Simulation summary

Crystal; Symmetry; Method; Remark; Result
Na2NiV3O10; Pm; PBE+U; -; "cell volume V 219.8 Å³; number of formula units Z 1"
Ba5NiO2; I4/mmm; r²SCAN; -; "cell volume V 688.2 Å³; number of formula units Z 2"
CaV2O4; Cmcm; GGA-PBEsol; "not the ground state; doubtful"; "unit cell volume 276.9 Å³; number of formula units Z 4"
ordered Zr0.25Ti0.75N; No. 221; GGA-PBEsol; -; conventional cell volume (8 atoms) 80.26 Å³
Cs3SO4H; No. 215; r²SCAN+rVV10; -; "volume of the unit cell 207.2 Å³; number of formula units Z 1"
zinc silicon phosphide (ZnSiP2); No. 31; PET-MAD-S 1.6 (machine-learned potential); -; "volume of the unit cell 152.2 Å³; number of atoms in the cell 8; volume per atom 19.03 Å³"
GaScCu2O4; No. 164; LDA; -; "conventional cell volume 91.91 Å³; number of formula units Z 1"
Mg2CoO3; P-3m1; GGA-PBEsol; -; unit cell volume (6 atoms) 55.38 Å³
Sc10RuRhPd6CuHg; P4mm; r²SCAN; -; "unit cell volume 356.2 Å³; number of formula units Z 1"
Hg2TlKSb2; No. 164; r²SCAN; -; unit-cell volume (6 atoms) 199.3 Å³
Zn4KP3; No. 166; r²SCAN; -; cell volume V (hexagonal axes, Z = 3) 477.6 Å³
half-Heusler BiPdEr; -; revTPSS; -; "unit cell volume 287.4 Å³; number of formula units Z 4; volume per atom 23.95 Å³"
WC-type niobium nitride; -; r²SCAN; -; "unit cell volume 21.72 Å³; number of formula units Z 1; volume per atom 10.86 Å³"
Sn3CdTeSSe2; No. 38; SevenNet-0 (machine-learned potential); -; unit cell volume (16 atoms) 454.0 Å³
CsRb2SbF6; R3; PET-MAD-S 1.6 (machine-learned potential); -; unit-cell volume (hexagonal axes, Z = 3) 645.1 Å³
Tc2BH; No. 164; r²SCAN; -; "volume of the conventional unit cell 37.28 Å³; number of atoms in the cell 4"
Bi2TeSe2; No. 62; r²SCAN+rVV10; -; "cell volume V 612.2 Å³; number of atoms in the cell 20"
Co2LaGe2; No. 139; PET-OMat-S (machine-learned potential); -; "volume of the conventional unit cell 173.0 Å³; number of formula units Z 2"
Pb2TeS; No. 166; r²SCAN; -; "unit cell volume (hexagonal axes) 366.2 Å³; number of formula units Z 3"
Na2Ca2SeTeF2; No. 99; LDA; -; cell volume (Z = 1) 156.4 Å³
Al3MgLuTe3S4; No. 164; HSE06+D3; -; "volume of the conventional unit cell 602.4 Å³; number of formula units Z 2"
HgCdTe2; No. 8; Stillinger-Weber (force field); -; "unit-cell volume 270.7 Å³; number of formula units Z 2; volume per atom 33.84 Å³"
InTa3; No. 223; LDA; -; cell volume (Z = 2) 141.8 Å³
SnAuBaGe2; No. 107; SevenNet-l3i5 (machine-learned potential); -; "volume of the unit cell 254.7 Å³; number of atoms in the cell 10; volume per atom 25.47 Å³"